Formula	Symmetry	Case	Functional	Remark	Result
Th3AsN3	R3m	point defect C_N	a hydrogen-like model (on r²SCAN+rVV10's band mass)	a hydrogen-like estimate	acceptor energy level E_A measured from the top of the valence band 0.01 eV; energy separation between the deepest defect level and the nearest band edge 0.01 eV
ordered GeTe0.25Se0.75	Pmn2_1	point defect Na_Ge	a hydrogen-like model (on r²SCAN+rVV10's band mass)	a hydrogen-like estimate	acceptor energy level E_A measured from the top of the valence band 0.00 eV; energy separation between the deepest defect level and the nearest band edge 0.00 eV
HoSeBr	Pmmn	point defect O_i	r²SCAN+rVV10, against HSE06's band edges	4f levels left out	acceptor energy level E_A measured from the top of the valence band 1.74 eV; energy separation between the deepest defect level and the nearest band edge 1.42 eV
YSc3O6	P21/m	Cd on Sc's site	r²SCAN, against HSE06's band edges	-	acceptor energy level E_A measured from the top of the valence band 0.57 eV; energy separation between the deepest defect level and the nearest band edge 0.57 eV
InGa2As3	Cc	Fe on Ga's site	r²SCAN+rVV10, against HSE06's band edges	-	acceptor energy level E_A measured from the top of the valence band 0.64 eV; energy separation between the deepest defect level and the nearest band edge 0.37 eV
zinc-blende InP	F-43m	Fe on In's site	r²SCAN, against HSE06's band edges	-	acceptor energy level E_A measured from the top of the valence band 0.94 eV; energy separation between the deepest defect level and the nearest band edge 0.41 eV
beta-indium monoselenide	P6_3/mmc	point defect Ni_In	r²SCAN+rVV10, against HSE06's band edges	-	acceptor energy level E_A measured from the top of the valence band 0.58 eV; energy separation between the deepest defect level and the nearest band edge 0.58 eV; photon energy ħω_max at the maximum of the defect emission band 0.24 eV; defect capture barrier E_b (classical) 0.04 eV
ordered Mg0.25Cd0.5Zn0.25Se	I-4	point defect Cu_Cd	r²SCAN+rVV10, against HSE06's band edges	-	acceptor energy level E_A measured from the top of the valence band 1.34 eV; energy separation between the deepest defect level and the nearest band edge 0.89 eV